According to r2SCAN+rVV10, CsLuUS5 (space group Cmcm) has an electron density of states mass of 7.6 m_e, an effective density of conduction states at 300 K of 5.3e+20 per cm³, a distance to the next conduction band of its spin of 0.03 eV, a hole mass of 3.7 m_e, a hole density of states mass of 5.3 m_e and an effective density of valence states at 300 K of 3e+20 per cm³.

According to r2SCAN, Lu3TaO7 (space group P-1) has an electron density of states mass of 3.9 m_e, an effective density of conduction states at 300 K of 1.9e+20 per cm³, a distance to the next conduction band of 0.12 eV, a hole mass of 2.6 m_e, a hole density of states mass of 3.2 m_e and an effective density of valence states at 300 K of 1.4e+20 per cm³.

According to r2SCAN+rVV10, C24H18Cl2N2PdS2 (space group P-1) has an electron density of states mass of 6.3 m_e, an effective density of conduction states at 300 K of 4e+20 per cm³, a distance to the next conduction band of 1.38 eV, a hole mass of 4.5 m_e, a hole density of states mass of 7.1 m_e and an effective density of valence states at 300 K of 4.7e+20 per cm³.

At the r2SCAN level, Bi₂WO₆ (space group No. 12) shows an electron density of states mass of 2.9 m_e, an effective density of conduction states at 300 K of 1.2e+20 per cm³, a distance to the next conduction band of 0.03 eV, a hole mass of 2.8 m_e, a hole density of states mass of 5.5 m_e and an effective density of valence states at 300 K of 3.2e+20 per cm³.